DFT results

According to DFT (r2SCAN), Hf2CuSi2 (C2/m) has an elastic shear modulus of 101 GPa and a Young's modulus of elasticity of 250 GPa. At the DFT (r2SCAN) level, hexagonal La3FeInS7 (P6_3) shows a mass density of 4.74 g/cm3, a signed distance to the hull of all other phases (positive above) of 13 meV per atom and a cohesive energy of 5.12 eV/atom. According to r²SCAN+U, monoclinic AgZnNiF6 (C2/c) has a phonon free energy at 50 K of 47 meV per atom, a phonon free energy at 100 K of 44 meV per atom, a phonon free energy at 200 K of 31 meV per atom, a phonon free energy at 298 K of 9 meV per atom, a phonon free energy at 600 K of -98 meV per atom and a phonon free energy at 1000 K of -299 meV per atom. At the DFT (r2SCAN) level, orthorhombic Ca5CuAg2 (Pbam) shows a DOS(EF) of 0.59 per eV per atom. According to HSE06+SOC, positive charge carriers (holes) in monoclinic MgZn3F8 (Cm) has a maximum power factor divided by relaxation time at 300 K of 9.8 ×10¹⁰ W/(m K² s), a maximum power factor divided by relaxation time at 600 K of 17 ×10¹⁰ W/(m K² s) and a maximum power factor divided by relaxation time at 900 K of 21 ×10¹⁰ W/(m K² s). At the DFT (r2SCAN) level, tetragonal Eu2RhAl4Ge2 (I4/mmm) shows a DOS(EF) of 0.50 per eV per atom. According to DFT (r2SCAN), orthorhombic Nb4Sn2C (Pbam) has a DOS(EF) of 0.48 per eV per atom. According to DFT (r2SCAN), tetragonal Mg2Rh5B3 (P4/mbm) has a Rh–B nearest-neighbor distance of 2.16 angstrom and a Mg–B nearest-neighbor distance of 2.51 angstrom. According to r²SCAN+rVV10, the (101) facet of tetragonal Si2BP (I-42d) has a surface energy γ of 1.97 J/m^2. At the PET-MAD-S 1.6 (machine-learned potential) level, In4C3 (R-3m) (+3% uniaxial strain along [11-20]) shows a cell volume per atom of 17.2 Å³ per atom. According to DFT (r2SCAN), Zn2Sn3O8 (C2/m) has a magnetization M of 0.00 μ_B/atom. At the DFT (r2SCAN) level, monoclinic CrU2S6 (P2_1/c) shows an EFG tensor eigenvalue Vzz for Cr of 2.37 ×10²¹ V/m², a ηQ(Cr) of 0.35, an absolute value of the nuclear quadrupole coupling constant of chromium of 8.60 MHz and a max. NQR freq. (Cr) of 4.39 MHz. According to r²SCAN+rVV10, monoclinic CsRb3K2I6 (C2/m) has an EFG tensor eigenvalue Vzz for Cs of -1.95 ×10²¹ V/m², a ηQ(Cs) of 0.14, an absolute value of the nuclear quadrupole coupling constant of cesium of 0.162 MHz, a max. NQR freq. (Cs) of 0.035 MHz, an EFG tensor eigenvalue Vzz for K of 0.142 ×10²¹ V/m² and a ηQ(K) of 0.34. At the DFT (r2SCAN) level, tetragonal YRu4Sn6 (I-42m) shows an avg. Bader vol. (Y) of 16.9 Å^3, an avg. Bader vol. (Ru) of 19.9 Å^3 and an avg. Bader vol. (Sn) of 22.4 Å^3. At the DFT-PBEsol level, rhombohedral BaSrCd3Hg (R3m) shows a D(E) averaged from about 0.4 eV below to about 0.4 eV above EF of 0.666 states/eV per atom and a mixing enthalpy with respect to F-43m BaSrHg4 and F-43m BaSrCd4 of -9.657 meV per atom. According to r²SCAN with HSE06 band edges, substitutional Au (Au(Si)) in silicon has a 0–0 transition energy for electron capture starting from charge state +1 of 0.70 eV, a lattice reorganization energy λ (e⁻ capture, initial q = +1) of 0.13 eV, an average vibrational quantum for electron capture by a centre of charge +1 of 36 meV, a lower bound on the Huang–Rhys factor S for electron capture in charge state +1 of 3.7, a classical barrier for nonradiative electron capture in the +1 charge state of 0.60 eV and a peak emission energy Eem for electron capture at charge +1 (if radiative) of 0.56 eV.